monoclinic Rb2 Sc2 Te6 U1 (#12) | r2SCAN+rVV10 shifted to the HSE06 gap | refractive index at 589 nm (perpendicular to the ab plane) 2.53
C20H18N2O8 (P-1) | r2SCAN+rVV10 | electron density of states mass 3.9 m_e | effective density of conduction states at 300 K 1.9e+20 per cm³ | distance to the next conduction band 0.62 eV | hole mass 15 m_e | hole density of states mass 14 m_e | effective density of valence states at 300 K 1.3e+21 per cm³
Zn(0001) on MgO(001) (rock salt structure) | r2SCAN+rVV10 with HSE06 band edges | electron barrier 3.48 eV
monoclinic C$_{7}$H$_{6}$MnN$_{4}$O$_{2}$ (#14) | r2SCAN+rVV10 | magnetic moment 0.0 μB/atom
orthorhombic O1 Pd1 Y3 (#63) | HSE06 hybrid DFT | calculated band gap 0.0 eV
rhombohedral H1 P1 Ra1 (#160) | r2SCAN+rVV10 (remark: without LO-TO splitting) | highest zone-center phonon 2202 cm-1
orthorhombic Cr1 Mg1 S4 Sc1 (#74) | r2SCAN meta-GGA | electron density of states mass 1.6 m_e | effective density of conduction states at 300 K 4.8e+19 per cm³ | distance to the next conduction band of its spin 0.00 eV | hole mass 1.4 m_e | hole density of states mass 2.1 m_e | effective density of valence states at 300 K 7.5e+19 per cm³
orthorhombic Mn2 N1 Zn1 (#63) | r2SCAN meta-GGA | shear modulus 87 GPa | Young's modulus 203 GPa
triclinic Au1 P1 S4 (#2) | r2SCAN+rVV10 | mean Bader basin volume (Au) 24.7 Å³ | mean Bader basin volume (P) 10.5 Å³ | mean Bader basin volume (S) 29.0 Å³
Cs2CdCl2F2 (I4/mmm) | r2SCAN+rVV10 shifted to the HSE06 gap | onset of direct absorption at 1 per μm 5.63 eV | calculated onset above band gap 0.28 eV | onset of direct absorption at 10 per μm 6.49 eV | direct absorption at 589 nm 0.00 per μm | efficiency of an ideal solar cell 0.5 μm thick by direct absorption 0.0 %
K (110)/B-terminated aluminium diboride-type TaB$_{2}$ (0001) interface | r2SCAN+rVV10 | work of separation 1.61 J/m² | work of adhesion (at most twice the metal's surface energy) 0.26 J/m² | contact angle 0 degrees | spacing 2.49 Å
wurtzite AlN (P63mc), Be on Al's site next to Mg on Al's site | HSE06 hybrid DFT | binding energy (positive if they attract) (Fermi level at the valence band's top) 0.22 eV | binding energy (positive if they attract) (Fermi level at mid-gap) -0.55 eV | binding energy (positive if they attract) (Fermi level at the conduction band's bottom) -0.55 eV | binding energy (positive if they attract) (between neutral defects) 0.17 eV
trigonal Al1 Co2 Si2 (#164) | r2SCAN meta-GGA | least Grüneisen parameter of a zone-centre line above 50 cm⁻¹ 1.32 | highest zone-centre line's Grüneisen parameter 1.60 | highest zone-centre line's slope with pressure 3.65 cm⁻¹ per GPa | highest vibration at Γ, without the longitudinal shift 440 cm⁻¹ | highest Raman-active line's slope with pressure 3.65 cm⁻¹ per GPa | bulk modulus under hydrostatic pressure 193 GPa
monoclinic Au1 Cs1 Te3 (#15) | r2SCAN+rVV10 | electrons per atom (filled shells, Cs 5p) 6.0 | band centre from the valence band top (filled shells, Cs 5p) -8.53 eV | electrons per atom (filled shells, Au 5d) 9.7 | band centre from the valence band top (filled shells, Au 5d) -3.77 eV | electrons per atom (filled shells, Te 5s) 1.9 | band centre from the valence band top (filled shells, Te 5s) -10.97 eV
orthorhombic Cl2 Cr1 Fe1 O2 (#25) | HSE06 hybrid DFT | calculated layer band gap 2.71 eV
tetragonal Cu1 Ti1 Zr2 (#123), +3% biaxial strain parallel to (100) | SevenNet-0 (machine-learned potential) | volume 19 Å³/atom